Simulation summary

Formula  Symmetry  Functional  Remark  Result
Sr₄NaN₂I₃  #187  DFT-r2SCAN  -  cell volume V 280.7 Å³; number of formula units Z 1
RuWNb₂O₈  #65  PET-OMat-S (machine-learned potential)  -  volume of the conventional unit cell (Z = 2) 285.4 Å³
RhMn₄Nb  #216  DFT-r2SCAN  -  volume of the unit cell (Z = 4) 336.5 Å³
TaGaO₄  #33  DFT-PBEsol  -  unit cell volume (Z = 4) 256.3 Å³
BiRbGeS₄  #14  optB86b-vdW  -  unit cell volume 753.5 Å³; number of formula units Z 4
Sn₂Cu₄Eu  #140  DFT-r2SCAN  -  unit cell volume (Z = 4) 506.4 Å³
monoclinic ZrO2  P21/c  DFT-PBE  -  conventional cell volume 144.2 Å³; number of atoms in the cell 12
CdZn₅S₂SeTe₃  #8  DFT-HSE06  -  unit cell volume 617.0 Å³; number of formula units Z 2
Ga2TaSe5  P1  r2SCAN+rVV10  -  unit-cell volume 767.7 Å³; number of formula units Z 4
IrCoSi₄  #123  optB88-vdW  -  volume of the unit cell (Z = 1) 87.57 Å³
BaScCuTe2Se  Cmc21  DFT-r2SCAN  -  unit-cell volume (Z = 4) 676.7 Å³
ZnCdGe  #63  AM05  doubtful: the cell's symmetry or starting geometry may have kept it from a lower structure  unit cell volume 232.0 Å³; number of formula units Z 4
rock-salt RbBr  -  DFT-PBEsol  -  unit cell volume (8 atoms) 321.1 Å³; volume per atom 40.13 Å³
In₃Ho₅  #140  DFT-r2SCAN  -  unit-cell volume (Z = 4) 906.6 Å³; volume per atom 28.33 Å³
Mg2SbCl  I-42d  r2SCAN+rVV10  -  unit cell volume 469.3 Å³; number of formula units Z 4
greenockite (CdS)  -  PBE+D3  -  unit-cell volume (4 atoms) 99.49 Å³; volume per atom 24.87 Å³
AlBiLa₂O₆  #148  DFT (LDA)  -  conventional cell volume (hexagonal axes) 402.5 Å³; number of formula units Z 3; volume per atom 13.42 Å³
Mn2TiS4  Cm  DFT-r2SCAN  -  unit-cell volume 255.8 Å³; number of formula units Z 2
InLiTe₂  #160  DFT-PBEsol  -  cell volume V (hexagonal axes, 12 atoms) 381.8 Å³
Mn3O5  C2/c  r2SCAN+U  -  cell volume V (32 atoms) 327.4 Å³; volume per atom 10.23 Å³
Rh₂Nb₂B₃  #7  DFT-r2SCAN  -  cell volume 316.7 Å³; number of atoms in the cell 28
GaInBr₄  #13  r2SCAN+rVV10  -  volume of the conventional unit cell 795.6 Å³; number of formula units Z 4
NaSbBr₂F₂  #35  DFT-r2SCAN  -  volume of the conventional unit cell 305.5 Å³; number of formula units Z 2; volume per atom 25.46 Å³
Mg₅Hg₂S₇  #119  DFT-PBEsol  -  unit cell volume (28 atoms) 653.3 Å³
ordered MoSe₁.₅Te₀.₅  #44  PBE+D3(BJ)  -  unit-cell volume (24 atoms) 500.9 Å³
In₃B₂As₅  #44  DFT-PBEsol  -  unit-cell volume (20 atoms) 426.6 Å³
Cd₂PdY₃  #164  DFT-r2SCAN  -  unit-cell volume 146.2 Å³; number of formula units Z 1
ordered Hg₀.₅Cd₀.₅S₀.₅Te₀.₅  #160  PET-OMAD-S (machine-learned potential)  -  cell volume (hexagonal axes, 12 atoms) 353.9 Å³; volume per atom 29.49 Å³
RbCsPoF₆  #216  DFT-r2SCAN  -  cell volume V (Z = 4) 780.5 Å³
BiPdSb  #139  DFT (LDA)  -  cell volume (12 atoms) 288.5 Å³
Cr4AgZnTe8  F-43m  DFT-r2SCAN  -  volume of the unit cell 1501 Å³; number of atoms in the cell 56
CuPt-ordered InAlP2  R3m  MACE-MPA-0+D3(BJ) (machine-learned potential)  -  cell volume (hexagonal axes, 12 atoms) 275.2 Å³